| crystal | space group | system | functional | remark | total magnetic moment per atom [μB per atom] |
|---|---|---|---|---|---|
| Li2C6N9H2Cl | P1, #1 | - | r2SCAN+rVV10 | - | 0.00 |
| NdGeSi | Cmcm, #63 | - | LDA+U | - | 1.04 |
| VFe2Co | F-43m | - | r²SCAN | - | 1.44 |
| YbCrF5 | C2/c | - | r2SCAN+U | - | 0.00 |
| MgNi6Ga6 | Immm, #71 | - | r²SCAN | - | 0.05 |
| ScZrFe4 | F-43m, #216 | - | r²SCAN | - | 1.16 |
| Ti5TaCo4 | P4/mmm | (110) surface, 6.3 Å film | r²SCAN | doubtful | 0.05 |
| CaCuFeGe2 | I-4m2 | - | r²SCAN | not the ground state | 0.57 |
| β-GaN | - | - | HSE06+D3 | - | 0.00 |
| IrGa2O6 | - | (010)-oriented slab, about 10 Å thick (on the ordered crystal's own axes), with S for the outermost O | HSE | - | 0.11 |
| CaTi2SnO6 | R3, #146 | - | r²SCAN | - | 0.00 |
| K2NaGaAs2 | Ibam, #72 | - | r2SCAN+rVV10 | - | 0.00 |
| Cu2AsF6 | C2/c, #15 | - | r2SCAN+U+rVV10 | - | 0.11 |
| Fe3InSnPb | Amm2 | - | r²SCAN | - | 1.19 |
| Na4Ce3PaTe8 | R-3m | - | r2SCAN+rVV10 | - | 0.31 |
| C2N2Se | Cmce, #64 | - | r2SCAN+rVV10 | - | 0.00 |